First-principles data

Task: estimate the r2SCAN result for hexagonal SrInAsO in P6₃mc.
Answer: cell volume V (Z = 2) 185.5 Å³ and volume per atom 23.19 Å³

Task: estimate the r²SCAN+D4 result for monoclinic LuCuSe₂ in P2/m.
Answer: cell volume V (8 atoms) 175.3 Å³

Task: estimate the MACE-MPA-0+D3(BJ) (machine-learned potential) result for trigonal SnPt₃S₆Se₂ in P3m1.
Answer: cell volume V 242.8 Å³ and number of formula units Z 1

Q: What does r²SCAN+rVV10 give for tetragonal NaYTe₄ in P4/nbm?
A: The cell volume V is 366.0 Å³ and the number of formula units Z is 2.

Q: What does AM05 give for L12 Ni₃Sn in Pm-3m?
A: The cell volume V is 49.53 Å³ and the number of formula units Z is 1.

Q: What does HSE06 give for monoclinic ordered Mg₀.₂₅Cd₀.₂₅Hg₀.₅S in Cm?
A: The cell volume V is 399.7 Å³ and the number of atoms in the cell is 16.

Task: estimate the r2SCAN result for TbMnO3 in Pnma.
Answer: cell volume V 226.8 Å³, number of atoms in the cell 20 and volume per atom 11.34 Å³

Q: What does r²SCAN+rVV10 give for C16H20CuN14 in P-1?
A: The cell volume V is 444.7 Å³ and the number of formula units Z is 1.

Q: What does r²SCAN+rVV10 give for Fr3KPo2 in P-4m2?
A: The cell volume V (Z = 1) is 364.7 Å³.

Q: What does PBEsol give for tetragonal BaSrNbTiO₆ in P4mm?
A: The cell volume V is 127.9 Å³, the number of atoms in the cell is 10 and the volume per atom is 12.79 Å³.

Q: What does MS-PBEl give for tetragonal Ba₄PTe₂I in I4/mmm?
A: The cell volume V (Z = 2) is 696.6 Å³ and the volume per atom is 43.54 Å³.

Q: What does PET-OMat-S (machine-learned potential) give for tetragonal MgPd₂Ga in P4/mmm?
A: The cell volume V (Z = 1) is 61.56 Å³.

Task: estimate the PET-OMAD-S (machine-learned potential) result for cubic Y₄P₃S in Pm-3m.
Answer: cell volume V (8 atoms) 172.6 Å³

Q: What does PBEsol+D3 give for cubic Sr₂AuAs in Fm-3m?
A: The cell volume V is 416.3 Å³ and the number of formula units Z is 4.

Task: estimate the PET-MAD-S 1.6 (machine-learned potential) result for AuIn2 in Fm-3m.
Answer: cell volume V 284.1 Å³ and number of atoms in the cell 12

Task: estimate the PBE+U result for monoclinic Mn₃AgO₆ in Cc.
Answer: cell volume V (Z = 4) 552.4 Å³ and volume per atom 13.81 Å³

Q: What does r²SCAN+rVV10 give for orthorhombic Y₂TeSe₂ in Immm?
A: The cell volume V is 316.5 Å³, the number of atoms in the cell is 10 and the volume per atom is 31.65 Å³.

Q: What does r²SCAN+rVV10 give for hexagonal W₃MoS₈ in P-6m2?
A: The cell volume V is 217.3 Å³ and the number of formula units Z is 1.

Task: estimate the PBEsol result for AuBiS2 in Amm2.
Answer: cell volume V 170.1 Å³ and number of atoms in the cell 8

Task: estimate the r2SCAN result for Pd8AlBi2 in C2/m.
Answer: cell volume V 372.0 Å³ and number of atoms in the cell 22

Task: estimate the SevenNet-0 (machine-learned potential) result for trigonal Ga₂AlN₃ in P3m1.
Answer: cell volume V 68.16 Å³ and number of atoms in the cell 6

Q: What does r2SCAN give for tetragonal WAgGa in P4/nmm?
A: The cell volume V is 96.85 Å³ and the number of formula units Z is 2.

Task: estimate the r2SCAN result for tetragonal TlAlTe₂ in I4/mcm.
Answer: cell volume V (16 atoms) 512.6 Å³ and volume per atom 32.04 Å³

Q: What does r²SCAN-L give for cubic TiV₃C₄ in Pm-3m?
A: The cell volume V (8 atoms) is 74.04 Å³.